Simulation summary

| crystal | theory | spin magnetic moment of Mn [μ_B] | measured |
|---|---|---|---|
| calcite-type MnCO3 | rev-vdW-DF2 | 4.15 | ordered moment = 5 μB (calcite, for Mn) |